MACE-MPA-0 (machine-learned potential) run on rhombohedral Au9Cd3PbSn2 (R3) finished: cell volume V (hexagonal axes, Z = 3) = 1009 Å³
r2SCAN run on RhCuSi (Pnma) finished: cell volume (12 atoms) = 149.0 Å³
r2SCAN run on rhombohedral calcium hexafluorotitanate (R-3) finished: conventional cell volume (hexagonal axes, 24 atoms) = 390.7 Å³
MACE-MPA-0 (machine-learned potential) run on monoclinic Ag2GeIn2O6 (C2/m) finished: unit cell volume (Z = 2) = 342.6 Å³
PBE+D3(BJ) run on orthorhombic B3InN3Sb (Pmm2) finished: unit cell volume (8 atoms) = 155.9 Å³, volume per atom = 19.48 Å³
r2SCAN run on monoclinic BrCa4ClH6 (C2/m) finished: unit-cell volume = 348.2 Å³, number of atoms in the cell = 24, volume per atom = 14.51 Å³
r2SCAN run on tetragonal BrClCs (I4/mmm) finished: volume of the unit cell = 503.0 Å³, number of formula units Z = 4
PET-OMat-S (machine-learned potential) run on KInSbH (R3m) finished: conventional cell volume (hexagonal axes, 12 atoms) = 361.6 Å³
PET-OMat-S (machine-learned potential) run on 2-manganese tetraphosphide finished: unit cell volume (10 atoms) = 145.3 Å³, volume per atom = 14.53 Å³
HSE06 run on tetragonal GeSSc (P4/nmm) finished: conventional cell volume (Z = 2) = 108.4 Å³, volume per atom = 18.07 Å³
r2SCAN run on tetragonal B2CNi2Sm (I4/mmm) finished: cell volume V = 132.5 Å³, number of formula units Z = 2, volume per atom = 11.04 Å³
MACE-MPA-0+D3(BJ) (machine-learned potential) run on mixed-valence perovskite AuCsI3 finished: volume of the unit cell = 829.6 Å³, number of formula units Z = 4
MACE-MPA-0 (machine-learned potential) run on tetragonal AsGa2Sb (I-42d) finished: volume of the conventional unit cell (16 atoms) = 425.8 Å³
r2SCAN run on tetragonal Cd2S4Si (I-4) finished: volume of the unit cell (14 atoms) = 325.5 Å³
optB88-vdW run on hexagonal platinum monogermanide (P6_3/mmc) finished: cell volume (Z = 2) = 70.96 Å³, volume per atom = 17.74 Å³
r²SCAN+U run on CuAuF5 (P-1) finished: conventional cell volume (Z = 1) = 95.83 Å³
PET-OMat-S (machine-learned potential) run on CdHgSi2P4 (I-4) finished: cell volume V (16 atoms) = 347.0 Å³
PBEsol run on AlCZr2 MAX phase finished: unit cell volume = 136.2 Å³, number of atoms in the cell = 8
r2SCAN run on tetragonal tungsten digermanide (I4/mmm) finished: conventional cell volume = 90.36 Å³, number of formula units Z = 2
PET-OMat-S (machine-learned potential) run on tetragonal Ga3Y4Zn (P4/mmm) finished: volume of the conventional unit cell = 182.6 Å³, number of formula units Z = 1
PBEsol run on perovskite cesium cadmium fluoride finished: cell volume (5 atoms) = 88.81 Å³
CHGNet 0.3.0 (machine-learned potential) run on orthorhombic Ag3BGa2O12Zn6 (I222) finished: unit-cell volume = 592.2 Å³, number of atoms in the cell = 48, volume per atom = 12.34 Å³
r2SCAN run on hexagonal Au5Ta (P-62m) finished: volume of the unit cell (Z = 1) = 104.0 Å³
PET-OMat-S (machine-learned potential) run on monoclinic MoTe4V2 (C2/m) finished: volume of the unit cell = 334.6 Å³, number of atoms in the cell = 14
r2SCAN run on SrIrSi2As (I4mm) finished: conventional cell volume (10 atoms) = 189.6 Å³
r2SCAN run on rhombohedral Cd5S4Se (R3m) finished: unit-cell volume (hexagonal axes, 30 atoms) = 781.4 Å³
PBE run on Pd2Pt3 (R-3m) finished: unit cell volume (hexagonal axes) = 231.6 Å³, number of formula units Z = 3
r2SCAN run on trigonal CaCu2P2 (P-3m1) finished: conventional cell volume = 86.38 Å³, number of atoms in the cell = 5
r2SCAN run on cubic Ba6Ni25S27 (Pm-3m) finished: unit cell volume = 1006 Å³, number of formula units Z = 1
r2SCAN run on orthorhombic Au4Ba3 (Immm) finished: unit-cell volume (14 atoms) = 446.2 Å³
r²SCAN+rVV10 run on orthorhombic potassium dichloroiodate (Pnma) finished: unit cell volume = 484.2 Å³, number of atoms in the cell = 16, volume per atom = 30.26 Å³
r2SCAN run on orthorhombic Cu2F2O (Fddd) finished: unit cell volume (Z = 8) = 584.4 Å³, volume per atom = 14.61 Å³